{"compound": "monoclinic Ir3O7", "space_group": "P2_1/c", "method": "DFT-r2SCAN", "remark": "the magnetic order is undecided", "magnetic moment per formula unit [μB]": 0.03}